compound, symmetry, theory, band gap Eg including spin-orbit coupling (r2SCAN) [eV]
Sr2ScTaO6, P2_1/c, r²SCAN + SOC, 3.97
Li2Tl2Se3S, C2, r²SCAN + SOC, 1.17
K3NbO(PO4)2, P2_1/c, r²SCAN + SOC, 3.50
LiTlSiF6, P312, r²SCAN + SOC, 5.29
ScAsO3, C2/c, r²SCAN + SOC, 4.07
C7H5LaO7S, P-1, r²SCAN + SOC, 3.44
Hg2(CN2)Cl2, P2_1/c, r²SCAN + SOC, 2.24
NaAuI6, P-1, r²SCAN + SOC, 0.95